DFT results

1. Zr2CSe MAX phase: r²SCAN magnetic moment per atom 0.00 Bohr magnetons per atom